Simulation summary

When the (111) surface of Na2MgCl4 (Pbam) (ending in 2 Cl over Na) is calculated with r²SCAN, the surface energy is 0.3 J/m². We ran r²SCAN on Ba5Ca (P-62m) and found that its density of states within about 0.4 eV of the Fermi level is 1.667 states/eV per atom, its elastic constant C11 is 11.68 GPa, its elastic constant C12 is 11.29 GPa, its elastic constant C13 is 1.49 GPa, its elastic constant C33 is 21.99 GPa and its elastic constant C44 is 3.61 GPa.